DyFe5B2 (space group Immm) was studied in r2SCAN, where its volumetric mass density equals 8.21 g/cm³, its energy relative to competing phases equals 24 meV/atom and its total density of states (TDOS) at EF equals 0.37 per eV per atom.

Ag5Au4Zn4 (space group I4/m) was studied in r2SCAN, where its formation enthalpy equals -0.10 eV atom⁻¹.